| crystal | symmetry | case | functional | remark | result |
|---|---|---|---|---|---|
| antifluorite Mg₂Pb | - | calculated at 300 K | r2SCAN | - | 50% thermal conductivity accumulation frequency 52 1/cm; 90% thermal conductivity accumulation frequency 176 1/cm |
| Cmce Ba₅Sb₄ (001) covered by Fm3̄m HfN (100) | - | - | r²SCAN+rVV10 | - | minimum interfacial distance 2.81 Å; interface dipole 0.23 eV |
| CaAl₁₂Si₄O₂₇ | P3̄, no. 147 | - | GW (G₀W₀@r²SCAN) | - | theoretical smallest valence-to-conduction band separation at the same k-point 9.25 eV; quasiparticle residue at the top of the valence band 0.82; spectral weight of the quasiparticle peak at the CBM 0.86 |
| NaSr₂CrF₈ | P2₁/c, no. 14 | - | r²SCAN+U | - | formation enthalpy -3.68 eV/atom |
| ZrTi₂Ni₃As | Pmm2, no. 25 | - | r2SCAN | - | crystal density 7.30 g/cm^3; formation energy with respect to competing phases 128 meV per atom; cohesive energy of the solid 5.16 eV/atom; DOS at E_F 0.55 per eV per atom |
| SrCaPt3Zn | R3m | - | MACE-MPA-0 (machine-learned potential) | - | formation enthalpy -0.84 eV/atom |
| Ta₂GeC | R3m, no. 160 | - | PBEsol | without LO-TO splitting | maximum zone-center phonon frequency (no LO-TO splitting) 650 1/cm |
| TiB₂/Ga₂AsP (110) stack | - | - | r2SCAN | - | interfacial energy per unit area (γ_int) 1.98 J m-2 |
| UPu2N4 | Pbam | - | r2SCAN | - | U 6d contribution to N(E_F) in states per eV per U atom 0.031; U 5f contribution to N(E_F) in states per eV per U atom 0.69; Pu 6d contribution to N(E_F) in states per eV per Pu atom 0.092; Pu 5f contribution to N(E_F) in states per eV per Pu atom 2.19; N 2p contribution to N(E_F) in states per eV per N atom 0.036 |
| SrN6 | Fddd | (010) surface, 8.6 Å film | HSE06 | - | specific surface energy 0.32 J m-2 |
| AgCrHfS4 | Imma | - | r2SCAN | - | Cr–S nearest-neighbor distance 2.44 Å; Ag–S nearest-neighbor distance 2.46 Å; Hf–S nearest-neighbor distance 2.54 Å |
| Li₅H₄F | R3̄m, no. 166 | - | r2SCAN | - | Li–F nearest-neighbor distance 2.00 Å; Li–H nearest-neighbor distance 2.00 Å |
| ZnGa₂O₄ spinel | - | - | rev-vdW-DF2 | - | formation enthalpy -1.90 eV/atom |
| InTa₄S₈ | P6₃/mmc, no. 194 | - | r2SCAN | - | ε_2 at 0.5 eV excluding the intraband (Drude) term 18; ε_2 at 0.75 eV excluding the intraband (Drude) term 3.9; ε_2 at 1 eV excluding the intraband (Drude) term 2.4; ε_2 at 1.25 eV excluding the intraband (Drude) term 2.2; ε_2 at 1.5 eV excluding the intraband (Drude) term 0.78; ε_2 at 2 eV excluding the intraband (Drude) term 0.66 |
| Sc4Zr5C6N2HF | R3m | - | r2SCAN | - | magnetization M 0.00 μ_B/atom |
| pyrite-type PtAs₂ | - | - | AM05 | - | isotropic shear modulus 92.5 GPa; orientation-averaged Young's modulus 231 GPa; Poisson's ratio (polycrystalline average) 0.251; elastic stiffness constant C11 325 GPa; elastic stiffness constant C12 69.4 GPa; elastic stiffness constant C13 69.4 GPa |
| Fm-3m Ir(100) on C2/c Bi2Ti4O11(100) | - | - | r²SCAN+rVV10 | this method failed a lab check: work of separation | W_sep 0.73 J m-2 |
| BaLaYSnOS | P4/mmm, no. 123 | - | r²SCAN+rVV10 | - | crystal density 5.48 g/cm^3; formation energy with respect to competing phases 31 meV per atom; cohesive energy of the solid 5.61 eV/atom; DOS at E_F 0.12 per eV per atom |
| Ti₂RhPdAl₂ | P6̄m2, no. 187 | - | r2SCAN | - | crystal density 6.66 g/cm^3 |
| LiSi | I41/a | - | HSE06 with spin–orbit coupling | - | intrinsic Seebeck coefficient along the a axis at 300 K -139 uV/K; intrinsic Seebeck coefficient along the a axis at 600 K -90 uV/K; intrinsic Seebeck coefficient along the a axis at 900 K -60 uV/K; Seebeck tensor component S_cc at 300 K without doping 79 uV/K; Seebeck tensor component S_cc at 600 K without doping 28 uV/K; Seebeck tensor component S_cc at 900 K without doping 15 uV/K |
| RbBaBr₃ | Pnma, no. 62 | - | r²SCAN+rVV10 | - | absolute value of the nuclear quadrupole coupling constant of barium 15.4 MHz; max. NQR freq. (Ba) 7.73 MHz |
| ZnSbN | Cm | - | r²SCAN+rVV10 | - | unscreened intraband plasma energy 4.68 eV; smallest principal value of unscreened ħω_p 0.04 eV; energy of the lowest plasmon mode 2.46 eV; interband absorption onset energy 0.45 eV; width of the transparency window above the plasmon 0.00 eV; percentage of solar radiation absorbed by an opaque slab 55 % |
| LiBaSb | P6₃/mmc, no. 194 | - | HSE06 with spin–orbit coupling | - | relaxation-time-normalized electrical conductivity of the undoped crystal at 600 K 0.00025 ×10¹⁸ per Ω m s; relaxation-time-normalized electrical conductivity of the undoped crystal at 900 K 0.014 ×10¹⁸ per Ω m s |
| ordered Mg₀.₇₅Zn₀.₂₅O | P6̄m2, no. 187 | +2% uniaxial strain parallel to [112̄0] | r2SCAN | - | volume 11.1 Å^3/atom |
| YScIrO₆ | P3̄1c, no. 163 | - | r2SCAN | - | single-crystal elastic constant C11 272 GPa; single-crystal elastic constant C12 132 GPa; single-crystal elastic constant C13 114 GPa; single-crystal elastic constant C33 170 GPa; single-crystal elastic constant C44 82.1 GPa; single-crystal elastic constant C15 13.8 GPa |
| MgYInCu | F-43m | - | PBEsol | - | minimum optical phonon frequency ω_min at the Γ point (imaginary modes negative) 82.12 1/cm; total EPC strength λ 0.383; conduction-electron mean free path at 300 K 8.402 nm |
| Y3Ta3OsIr4PtSb6 | P-62m | - | r2SCAN | - | magnetization M 0.00 μ_B/atom |
| Rb₃AuSn₄ | Pmmn, no. 59 | - | r2SCAN | - | Sn 5p orbital occupancy per atom 2.9; occupied Sn 5p band center relative to the valence band maximum -1.64 eV |
| La₄PdIn | F4̄3m, no. 216 | - | r2SCAN | - | single-crystal elastic constant C11 67.9 GPa; single-crystal elastic constant C12 34.7 GPa; single-crystal elastic constant C44 15.6 GPa |
| F4̄3m CdTe (110) covered by C2/m NbAs₂ (201̄) | - | - | r²SCAN+rVV10 | - | minimum interfacial distance 2.62 Å; interface dipole 0.73 eV |
| Ba6Pd3Au | P21/m | - | r2SCAN | - | formation enthalpy -0.52 eV/atom |
| RbZnPO4 | P21 | - | HSE06 | - | electronic part of the relative permittivity (ε_el) 2.46; refractive index n 1.57; birefringence δ 0.017; reflectance R (hν < E_g) 0.049; electronic polarizability 8.35 Å³ per formula unit |